formula & symmetry & method & result \\
\hline
Tl2PbZrTe4 & C2/c & r2SCAN+rVV10 & magnitude of e²qQ/h at the Zr site 3.58 MHz; frequency of the uppermost Zr NQR line 0.950 MHz \\
ScZnGa4 & Immm & r²SCAN & magnitude of e²qQ/h at the Zn site 9.99 MHz; frequency of the uppermost Zn NQR line 2.65 MHz; main component Vzz of the EFG tensor at Ga 6.45 ×10²¹ V/m²; ηQ(Ga) 0.32; magnitude of e²qQ/h at the Ga site 26.7 MHz; frequency of the uppermost Ga NQR line 13.6 MHz \\
CaNbO4 & P-1 & r²SCAN & magnitude of e²qQ/h at the Nb site 47.2 MHz; frequency of the uppermost Nb NQR line 7.80 MHz \\
rutile RuO2 & - & r²SCAN & magnitude of e²qQ/h at the O site 2.81 MHz; frequency of the uppermost O NQR line 0.821 MHz \\
NaBeInBr4 & P2_1/m & r2SCAN+rVV10 & magnitude of e²qQ/h at the Be site 0.041 MHz; frequency of the uppermost Be NQR line 0.023 MHz; main component Vzz of the EFG tensor at In -1.92 ×10²¹ V/m²; ηQ(In) 0.62; magnitude of e²qQ/h at the In site 35.9 MHz; frequency of the uppermost In NQR line 5.79 MHz \\
LaMgNiFeO6 & Pc & r2SCAN+U & magnitude of e²qQ/h at the Mg site 3.50 MHz; frequency of the uppermost Mg NQR line 1.03 MHz; main component Vzz of the EFG tensor at Ni -0.89 ×10²¹ V/m²; ηQ(Ni) 0.23; magnitude of e²qQ/h at the Ni site 3.50 MHz; frequency of the uppermost Ni NQR line 1.77 MHz \\
Sr2Ir3CuGa4 & P-4m2 & r²SCAN & magnitude of e²qQ/h at the Cu site 29.7 MHz; frequency of the uppermost Cu NQR line 14.9 MHz \\
BaCaIn2I6 & R3 & r2SCAN+rVV10 & magnitude of e²qQ/h at the Ca site 0.160 MHz; frequency of the uppermost Ca NQR line 0.034 MHz \\
RbAlH2 & Pnma & r²SCAN & magnitude of e²qQ/h at the Al site 7.65 MHz; frequency of the uppermost Al NQR line 2.20 MHz \\
Fe6GaGe & P4/mmm & r²SCAN & magnitude of e²qQ/h at the Ge site 5.25 MHz; frequency of the uppermost Ge NQR line 0.875 MHz \\
Sr2CaGe2 & P4/mbm & r²SCAN & magnitude of e²qQ/h at the Ca site 3.05 MHz; frequency of the uppermost Ca NQR line 0.654 MHz; main component Vzz of the EFG tensor at Ge -5.69 ×10²¹ V/m²; ηQ(Ge) 0.96; magnitude of e²qQ/h at the Ge site 27.0 MHz; frequency of the uppermost Ge NQR line 4.14 MHz \\
C10H8N2S2 & P2_1/c & r2SCAN+rVV10 & magnitude of e²qQ/h at the S site 27.5 MHz; frequency of the uppermost S NQR line 15.1 MHz \\
La2Ru2Ga2C & C2/m & r²SCAN & magnitude of e²qQ/h at the Ru site 9.82 MHz; frequency of the uppermost Ru NQR line 2.91 MHz; main component Vzz of the EFG tensor at Ga 6.49 ×10²¹ V/m²; ηQ(Ga) 0.99; magnitude of e²qQ/h at the Ga site 26.8 MHz; frequency of the uppermost Ga NQR line 15.5 MHz \\
LaScRhSi2 & I-4m2 & r²SCAN & magnitude of e²qQ/h at the Sc site 7.02 MHz; frequency of the uppermost Sc NQR line 1.50 MHz; main component Vzz of the EFG tensor at Rh 0.96 ×10²¹ V/m²; ηQ(Rh) 0.00; main component Vzz of the EFG tensor at Si -3.92 ×10²¹ V/m²; ηQ(Si) 0.24 \\
Mg2MoCo5B2 & P4/mbm & r²SCAN & magnitude of e²qQ/h at the Mo site 3.20 MHz; frequency of the uppermost Mo NQR line 0.961 MHz; main component Vzz of the EFG tensor at B -0.29 ×10²¹ V/m²; ηQ(B) 0.23; magnitude of e²qQ/h at the B site 0.289 MHz; frequency of the uppermost B NQR line 0.146 MHz \\
Ba3LaAl2O8 & P2/c & r²SCAN & magnitude of e²qQ/h at the Al site 1.68 MHz; frequency of the uppermost Al NQR line 0.475 MHz \\